Simulation summary

Compound  Symmetry  Functional  Remark  Calculated absorption onset energy minus bandgap [eV]  Direct optical absorption onset E_onset at 10 μm⁻¹ [eV]  Coefficient of direct absorption for 589 nm light [per μm]  Ideal PCE at 0.5 μm absorber thickness (direct transitions only) [%]
cerium erbium selenide (CeErSe3)  Cmcm  r2SCAN+rVV10 shifted to the HSE06 gap  4f levels left out  0.52  3.38  3.1  16.2
GaAl2Te3  C2/m  r2SCAN+rVV10 shifted to the HSE06 gap  -  0.27  2.95  0.62  17.3
La2GeI2  P-3m1  r2SCAN+rVV10 shifted to the HSE06 gap  -  0.09  0.83  19  20.0
sodium lead fluoride (Na3PbF6)  R3  r2SCAN shifted to the HSE06 gap  -  0.29  1.57  0.00  6.1
rubidium sodium mercury fluoride (Rb2NaHgF6)  I4/m  r2SCAN shifted to the HSE06 gap  -  0.09  1.56  0.052  21.0
erbium copper tungsten oxide (ErCuW2O8)  P2/c  r2SCAN shifted to the HSE06 gap  4f levels left out  0.22  2.45  0.00  14.9
rubidium lead antimonide (RbPbSb)  P6_3mc  r2SCAN+rVV10 shifted to the HSE06 gap  -  0.17  1.48  35  17.9
strontium palladium rhodium oxide (SrPdRhO6)  P312  r2SCAN shifted to the HSE06 gap  -  0.23  1.44  18  25.1
mercury cadmium sulfide (Hg2CdS3)  Cmc2_1  r2SCAN+rVV10 shifted to the HSE06 gap  -  0.03  2.44  8.4  30.7
bismuth cadmium sulfide (Bi4CdS7)  Cm  r2SCAN+rVV10 shifted to the HSE06 gap  -  0.29  2.38  1.9  22.6
Ba8Bi4H2O  I4/mmm  r2SCAN shifted to the HSE06 gap + spin-orbit coupling  -  0.12  1.74  24  14.6
C4H4CuIN2S  P-1  r2SCAN+rVV10 shifted to the HSE06 gap  -  0.21  2.68  0.47  18.7
strontium nickel ruthenium oxide (SrNiRuO6)  C2  r2SCAN+U shifted to the HSE06 gap  -  0.04  1.50  4.3  29.6
chalcopyrite-type BeSiP2  -  r2SCAN shifted to the HSE06 gap  -  1.29  4.02  0.00  1.8
thallium holmium thulium sulfide (Tl4HoTm3S8)  R-3m  r2SCAN+rVV10 shifted to the HSE06 gap  4f levels left out  1.48  3.73  0.00  1.1
copper indium oxide (Cu2In2O5)  Pna2_1  r2SCAN shifted to the HSE06 gap  -  0.41  3.21  0.00  5.3